{"formula": "Sr2AuO2Br", "sg": "R-3m, rhombohedral", "xc": "r²SCAN", "conventional cell volume (hexagonal axes) [Å³]": 417.4, "number of atoms in the cell": 18}
{"formula": "GaAlO3", "sg": "R3c", "xc": "r²SCAN", "conventional cell volume (hexagonal axes) [Å³]": 271.2, "number of atoms in the cell": 30}
{"formula": "CaBe(OH)4", "sg": "I41/a, tetragonal", "xc": "r2SCAN+rVV10", "conventional cell volume [Å³]": 326.0, "number of atoms in the cell": 40}
{"formula": "C14H14Fe2O8Se", "sg": "P-1, triclinic", "xc": "r2SCAN+rVV10", "conventional cell volume [Å³]": 826.0, "number of formula units Z": 2, "volume per atom [Å³]": 10.59}